DFT results

According to r²SCAN+U, barium manganese titanium oxide (BaMn2Ti2O7) (space group Imm2, orthorhombic) has an electron effective mass m* of 2.60 m₀.
According to r²SCAN+rVV10 with HSE06 band edges, P63/mmc Ti3Al(10-10) on Fm-3m CrN(100) (remark: this method failed a lab check: a barrier's change between two metals on one substrate) has a Schottky barrier height for electrons of 0.48 eV and a Schottky barrier height for holes of 1.14 eV.
At the DFT-r2SCAN level, scandium titanium arsenide (Sc5TiAs6) (space group C2/m, monoclinic) shows an imaginary dielectric function ε_2 (interband only) at 0.5 eV of 10, an imaginary dielectric function ε_2 (interband only) at 0.75 eV of 10, an imaginary dielectric function ε_2 (interband only) at 1 eV of 11, an imaginary dielectric function ε_2 (interband only) at 1.25 eV of 12, an imaginary dielectric function ε_2 (interband only) at 1.5 eV of 12 and an imaginary dielectric function ε_2 (interband only) at 2 eV of 15.
According to r²SCAN+U, NaCoAsO4 (space group R-3, rhombohedral) has a valence band effective density of states N_v at room temperature of 1.4e+21 per cm³, an energy offset ΔE to the next same-spin valence band of 0.29 eV and an energy spacing ΔE between the α- and β-spin valence-band tops of 0.26 eV.